DFT results

Within r²SCAN+rVV10, a (010)-oriented surface of orthorhombic CdDyCsTe3 (Cmcm) (remark: may be polar) is found to have a surface energy γ of 0.63 J/m^2.
CdZn2Te3 (Cc) (+1.5% biaxial strain in the (001) plane, other dimensions held) was studied in DFT (LDA), where its ΔE vs. the undeformed cell equals 4.902 meV per atom and its mean in-plane stress (negative in compression) equals 1.714 GPa.
Within r²SCAN+rVV10, triclinic C8H16Ag2N8Pt (P-1) is found to have an electron effective mass at 4° from the a axis of 0.32 mₑ and an electron effective mass m* along a direction tilted 4° from the reciprocal axis b* of 2.0 mₑ.
rhombohedral TiBi2SrO6 (R3) was studied in HSE06+BSE, where its binding energy E_b of the lowest-energy direct exciton equals 0.532 eV, its E_opt (first bright exciton) equals 3.645 eV and its refractive index at 589 nm including excitonic effects equals 2.604.
Si2Te (Cmcm) was studied in hybrid DFT (HSE06) (remark: without spin-orbit coupling), where its calculated band-gap energy equals 0.00 eV.
Electrons in Cu2CdSiSe3S (Cm) was studied in HSE06 + SOC, where its S at carrier concentration 1e+18 cm⁻³ and T = 600 K equals -352 μV/K, its S at carrier concentration 1e+19 cm⁻³ and T = 600 K equals -169 μV/K and its S at carrier concentration 1e+20 cm⁻³ and T = 600 K equals -56 μV/K.
The Li_Hg defect in monoclinic SnHg2Rb2Te4 (C2/m) (optimal growth conditions for forming the defect) was studied in r²SCAN+rVV10 with HSE06 band edges (remark: further charges may be stable), where its E_form (E_F at midgap) equals -0.09 eV.
Within r²SCAN + SOC, orthorhombic SnZn2GeN4 (Pmn21) (remark: The undoped crystal's own electrons and holes change the coefficient by 10 μV/K or more up to 10¹⁸ per cm³ at 900 K, and the second set's often at heavier doping and lower temperature too. Those values hang on the gap, and on giving electrons and holes the same relaxation time. r2SCAN usually makes a gap too narrow. HSE06 gives these bands a gap of 1.94 eV) is found to have a ratio of electrical conductivity to relaxation time at 600 K without doping of 0.00022 ×10¹⁸ per Ω m s and a ratio of electrical conductivity to relaxation time at 900 K without doping of 0.012 ×10¹⁸ per Ω m s.
Within r²SCAN+U, monoclinic MoP2O7 (P21) is found to have a Pugh's ratio B/G of 1.85, a longitudinal sound velocity of 5.93 km/s, a sound velocity v_T (shear mode) of 3.33 km/s, a mean sound speed of 3.70 km/s, a T_Debye of 460 K and a κ_min of 1.2 W/(m K).
Within r²SCAN+rVV10 with HSE06 band edges, the Vac_Ag defect in tetragonal AlAgSiSe4 (I-4) (optimal growth conditions for forming the defect) (remark: further charges may be stable) is found to have a ΔE_f(q = 0) with the Fermi energy at the VBM of 1.02 eV and a ΔE_f(q = -1) with the Fermi energy at the VBM of 1.17 eV.
Within DFT (r2SCAN), orthorhombic Al3CuRu2 (Cmmm) is found to have a single-crystal elastic constant C44 of 135 GPa, a single-crystal elastic constant C55 of 132 GPa and a single-crystal elastic constant C66 of 84.6 GPa.
tetragonal Ga2Pt2Ca (I4/mmm) was studied in DFT (r2SCAN), where its size of the Ga NMR quadrupolar coupling C_Q equals 6.78 MHz and its maximum gallium nuclear quadrupole resonance (NQR) frequency equals 3.39 MHz.
The (101) surface of ZrAl3-type Pd3In (I4/mmm) (ending in half a plane of Pd over Pd, Pd and In) was studied in DFT (r2SCAN), where its surface energy γ equals 1.59 J/m^2.
Within DFT (r2SCAN), tetragonal ZnRh9W2 (P4/mmm) is found to have an average Bader volume of W of 12.8 Å3, an average Bader volume of Rh of 14.6 Å3 and an average Bader volume of Zn of 10.8 Å3.
orthorhombic Ni2O7S (Pmn21) was studied in r²SCAN+U, where its Pugh's ratio B/G equals 2.43, its longitudinal sound velocity equals 5.94 km/s, its sound velocity v_T (shear mode) equals 3.06 km/s, its mean sound speed equals 3.43 km/s, its T_Debye equals 468 K and its κ_min equals 1.4 W/(m K).
A single ruthenium impurity atom in W (tungsten) was studied in DFT (r2SCAN) (remark: it replaces W), where its dissolution energy from the elemental solute equals 0.96 eV, its solution energy at the solubility limit equals 1.02 eV, its solute misfit volume equals -1.9 Å³ per solute atom and its binding energy E_b of the most strongly bound adjacent solute–vacancy pair equals 0.57 eV.
Within HSE06 + SOC, holes in CdGaSbS (R3m) is found to have a highest power factor normalised by the relaxation time at 900 K with a Seebeck coefficient of magnitude no less than 100 microvolts per K of 16 ×10¹⁰ W/(m K² s).
a film of YGe (001) [Cmcm] on BaB2O4 (11-20) [R3c] was studied in r²SCAN+rVV10 (remark: this method failed a lab check: work of separation), where its work of interfacial separation equals 0.88 J/m^2.
Heusler Rh2MnGe (Fm-3m) was studied in DFT (r2SCAN), where its dip position in the reflection spectrum equals 400 nm and its reflectivity at the dip wavelength equals 36 %.
cubic Mn2Ho (Fd-3m) was studied in DFT (r2SCAN), where its bulk elastic modulus equals 57 GPa.
Within DFT (r2SCAN), hexagonal FeMn4Ge (P-6m2) is found to have a bulk elastic modulus of 99 GPa.
The (F_O + N_O) complex in tetragonal HfSiO4 (hafnium silicate) (I41/amd) was studied in hybrid DFT (HSE06) (remark: the host may rearrange around F_O–N_O(-2); shallow levels aren't counted), where its min. stable charge state equals -2 e.
orthorhombic Al2NiGd (Cmcm) was studied in r²SCAN, Reuss's bound at 300 K, where its r2SCAN Reuss-averaged bulk modulus at 300 K equals 85.9 GPa.
tetragonal Sr2AlTaO6 (strontium aluminum tantalate) (P4/mmm) (gap: own, wavelength: 589, thickness: 500) was studied in r²SCAN with independent particles and r²SCAN0's gap, where its polarization anisotropy of the absorption onset equals 0.03 eV, its abs. coeff. (589 nm) equals 0.00 per μm, its photovoltaic efficiency limit for an absorber thickness of 500 nm equals 0.0 %, its IPA optical dielectric constant equals 3.69 and its constringence equals 49.3.